When ZrRe4Ge2 (P42/mnm, no. 136) is calculated with r2SCAN meta-GGA, the net moment per formula unit is 0.00 μB.
We ran r2SCAN meta-GGA on NaSrTiTaN4 (P4/nmm, no. 129) and found that its net moment is 0.00 μB/formula unit.
When FeIrO4 (I41md, no. 109) is calculated with HSE06 hybrid DFT, the total magnetic moment is 0.00 μB per formula unit.
When KFePtF6 (F-43m, no. 216) is calculated with r2SCAN+U, the magnetic moment is 3.00 μB per formula unit.
When Mg3In2S6 (R3, no. 146) is calculated with HSE06 hybrid DFT, the net moment is 0.00 μB/formula unit.
When Ag2FeInO4 (P-3m1, no. 164) is calculated with r2SCAN+U, the net moment is 0.00 μB/formula unit.
We ran DFT-LDA on Sr2IrRuFe2Ge4 (C222, no. 21) (remark: another spin order may be lower) and found that its net moment per formula unit is 1.63 μB.
When C26H18Mn4N20O10 (P-1, no. 2) is calculated with r2SCAN+rVV10, the total magnetic moment per formula unit is 0.31 μB.
When LuCuO3 (Pnma, no. 62) is calculated with r2SCAN+U, the total magnetic moment is 0.00 μB/formula unit.
When Cs2As3 (Fmmm, no. 69) is calculated with r2SCAN meta-GGA, the total spin moment is 0.00 μB/formula unit.
When TcB3O8 (P212121) is calculated with r2SCANh, the total magnetic moment is 0.00 μB/formula unit.
We ran DFT (PBEsol) on platinum monoboride (PtB) (P-3m1, no. 164) and found that its net magnetic moment is 0.00 μB/formula unit.